Computed values

tetragonal Ag-Au-Bi compound AgAu5Bi (P4/mmm, No. 123); r2SCAN; K_0: 106 GPa
tetragonal palladium(II) selenide (P42/m, No. 84); r²SCAN+rVV10; K_0: 109 GPa